## Mo3S4 (P-1)
r2SCAN results
elastic constant C11: 254 GPa
elastic constant C12: 61.0 GPa
elastic constant C13: 74.2 GPa
elastic constant C22: 201 GPa
elastic constant C23: 77.4 GPa
elastic constant C33: 270 GPa

## Rb2CdF2Cl2 (I4/mmm), at 6 GPa
r2SCAN+D4 results
lowest ω_opt(Γ) (< 0 if imaginary): 63.03 cm^-1
direction-averaged optical dielectric constant: 2.688
zero-frequency electronic refractive index (directional average): 1.639
n_e − n_o: 0.061

## Pb2Sn2S3Te (Cm, no. 8)
vdW-DF2 results
ΔH_f: -0.58 eV atom⁻¹

## LaZn2Al2 (P4/mmm)
MACE-MPA-0 (machine-learned potential) results
stiffness matrix element C44: 58.56 GPa
Poisson's ratio (Hill): 0.217
longitudinal sound velocity v_l (polycrystalline): 4.850 km s⁻¹
transverse acoustic velocity v_T in polycrystalline form: 2.914 km s⁻¹
Debye temperature from elastic constants: 351.7 K

## NiZnAl4 (I4_1/amd, no. 141)
r2SCAN results
D_calc: 4.01 g/cc
E_compound − E_competing phases: 9 meV atom⁻¹
cohesive energy per atom: 3.68 eV atom⁻¹
DOS at the Fermi level: 0.30 per eV per atom

## CrPtAl (P6_3/mmc, no. 194)
r2SCAN results
magnetic moment per atom: 0.00 Bohr magnetons per atom

## NiOTe (P4/nmm, no. 129)
r2SCAN results
shear modulus μ: 32.9 GPa
elastic modulus (E): 86.8 GPa
Poisson's ratio (μ): 0.32
D_calc: 6.39 g/cc
bulk modulus B: 58.6 GPa
universal elastic anisotropy index: 3.6

## barium monofluorophosphate (BaPO3F) (P2_1/c, no. 14)
r2SCAN results
Fröhlich coupling constant α for electrons: 3.91
E_b (electron polaron): 152 meV
electron polaron effective mass: 1.2 m₀
averaged LO-phonon energy E_LO: 37 meV

## Ni2PdIn2 (P3m1)
r2SCAN results
average DOS within approximately ±0.2 eV of the Fermi level: 0.532 states/eV per atom
G_H: 40.13 GPa
E_Hill: 108.7 GPa
stiffness matrix element C11: 175.3 GPa
stiffness matrix element C12: 108.0 GPa
stiffness matrix element C13: 79.45 GPa

## HfZnAl2 (I4/mmm)
r2SCAN results
ΔH_f: -0.25 eV atom⁻¹

## CdSnSBr2 (Cmcm, no. 63)
r2SCAN+rVV10 results
ΔH_f: -0.84 eV atom⁻¹

## MnFeAl2 (Pmmm, no. 47)
r2SCAN results
electron occupation of the 3d subshell per manganese atom: 5.8
barycentre of the filled part of the Mn 3d band referenced to the Fermi energy: -2.80 eV
electron occupation of the 3d subshell per iron atom: 6.9
barycentre of the filled part of the Fe 3d band referenced to the Fermi energy: -2.37 eV
electron occupation of the 3p subshell per aluminum atom: 2.4
barycentre of the filled part of the Al 3p band referenced to the Fermi energy: -3.98 eV

## Cs2SnZn2Te4 (C2/m), (010) surface, 6.7 Å film
HSE06 results
avg. NN distance r_NN: 2.859 Å
height difference between the highest and lowest nuclei in the film: 7.483 Å
min. internuclear distance: 2.505 Å

## MoSbO5 (P2_1/c, no. 14)
r2SCAN+rVV10 results
remark: the magnetic order is undecided
magnetic moment per atom: 0.13 Bohr magnetons per atom

## YTe2 (P4/nmm, no. 129)
r2SCAN+rVV10 results
shear modulus μ: 27.8 GPa
elastic modulus (E): 73.0 GPa
Poisson's ratio (μ): 0.31
D_calc: 6.59 g/cc
bulk modulus B: 64.7 GPa
universal elastic anisotropy index: 0.65

## Tb2ZrS5 (Pnma, no. 62)
r2SCAN results
incompressibility: 91 GPa

## FeOCl-type titanium nitride iodide, N(i) center, assuming phase equilibrium with the bulk decomposition products
r2SCAN+rVV10 with HSE06 band edges results
remark: further charges may be stable
defect formation energy of the +1 charge state for E_F at the valence band edge: 2.34 eV
defect formation energy of the 0 charge state for E_F at the valence band edge: 2.54 eV
defect formation energy of the -1 charge state for E_F at the valence band edge: 2.73 eV

## Ag8AlSn2 (P-1, no. 2)
r2SCAN results
ΔH_f: 0.04 eV atom⁻¹

## SrAu6Ge2 (C2/m)
r2SCAN results
bare plasma frequency ω_pl: 4.69 eV
v_F,rms: 7.82 ×10⁵ m/s
ρ·λ: 18.4 ×10⁻¹⁶ Ω m²
lowest Drude plasma frequency: 4.17 eV
highest plasma frequency ω_p in any direction: 5.20 eV
figure of merit ρλ along the optimal transport axis: 15.7 ×10⁻¹⁶ Ω m²

## Pd4Ag3Hg (R-3m, no. 166)
r2SCAN results
incompressibility: 139 GPa

## CaYNi4 (F-43m, no. 216)
r2SCAN results
electron occupation of the 4d subshell per yttrium atom: 2.5
barycentre of the filled part of the Y 4d band referenced to the Fermi energy: -2.38 eV
electron occupation of the 3d subshell per nickel atom: 8.9
barycentre of the filled part of the Ni 3d band referenced to the Fermi energy: -1.75 eV

## cubic perovskite barium metaplumbate
r2SCAN results
D(E_F): 0.096 per eV per atom

## LaAu3 (P6_3/mmc, no. 194)
r2SCAN results
remark: metallic, and in good metals electrons carry most of the heat
Pugh's ratio B/G: 3.55
longitudinal acoustic velocity: 2.95 km s⁻¹
transverse elastic wave velocity v_t: 1.34 km s⁻¹
Debye velocity: 1.51 km s⁻¹
θ_Debye: 158 K
theoretical minimum κ_L: 0.39 W/m-K

## LiTb5Sn3 (P6_3/mcm, no. 193)
r2SCAN results
elastic constant C11: 111 GPa
elastic constant C12: 49.8 GPa
elastic constant C13: 31.7 GPa
elastic constant C33: 108 GPa
elastic constant C44: 35.7 GPa

## Ba4B2ON4 (Cmce), N vacancy
HSE06 results
remark: further charges may be stable
charge-state transition level (+1/0) referenced to the VBM: 3.19 eV
charge-state transition level (+1/0) under the CBM: 0.82 eV
charge-state transition level (0/-1) referenced to the VBM: 3.49 eV
charge-state transition level (0/-1) under the CBM: 0.52 eV
charge-state transition level (-1/-2) referenced to the VBM: 3.74 eV
charge-state transition level (-1/-2) under the CBM: 0.27 eV

## Sc4MgCo (F-43m)
r2SCAN results
mean net atomic charge of Sc from Bader analysis: 1.00 e
mean net atomic charge of Mg from Bader analysis: -0.54 e
mean net atomic charge of Co from Bader analysis: -2.93 e

## P4/mmm MnIr(110) on Pnma Bi2S3(100)
r2SCAN+rVV10 with HSE06 band edges results
remark: this method failed a lab check: a barrier's change between two metals on one substrate
barrier height Φ_Bn: -0.576 eV
barrier height Φ_Bp: 2.20 eV

## PdNiTe4 (P2/m, no. 10)
rSCAN results
remark: doubtful: it includes the strain energy of another functional's geometry
ΔH_f: -0.27 eV atom⁻¹

## Ca2PtP2 (C2/m, no. 12)
r2SCAN results
Im ε_inter at ħω = 3 eV: 7.6
Im ε_inter at ħω = 5 eV: 7.1

## BaSrMgAsP (Cmc2_1, no. 36)
r2SCAN+rVV10 results
Sr quadrupolar coupling constant C_Q (absolute value): 32.0 MHz
highest NQR transition frequency for Sr: 5.29 MHz
electric field gradient (EFG) V_zz at magnesium nuclei: -1.06 ×10²¹ V/m²
EFG asymmetry parameter η at the Mg site: 0.52
Mg quadrupolar coupling constant C_Q (absolute value): 5.08 MHz
highest NQR transition frequency for Mg: 1.46 MHz

## ZnGa2Al (P4/mmm)
r2SCAN results
electron occupation of the 3d subshell per zinc atom: 9.9
barycentre of the filled part of the Zn 3d band referenced to the Fermi energy: -7.90 eV
electron occupation of the 4s subshell per gallium atom: 1.2
barycentre of the filled part of the Ga 4s band referenced to the Fermi energy: -5.86 eV
electron occupation of the 4p subshell per gallium atom: 2.2
barycentre of the filled part of the Ga 4p band referenced to the Fermi energy: -4.49 eV

## Sc2(SeO3)2(SeO4) (P2_1/c, no. 14), Cl(O) center, Wyckoff position 4e at (0.23, 0.53, 0.48)
r2SCAN with HSE06 band edges results
zero-phonon energy for electron capture at a centre of charge +1: 3.13 eV
relaxation energy for electron capture in charge state +1: 1.78 eV
mean phonon energy ħω for electron capture at q = +1: 48 meV
lower-bound Huang-Rhys factor for capture of an electron by the defect with charge +1: 37.4
classical CC-diagram barrier to nonradiative electron trapping by a defect of charge +1: 0.26 eV
peak emission energy E_em for electron capture at charge +1 (if radiative): 1.35 eV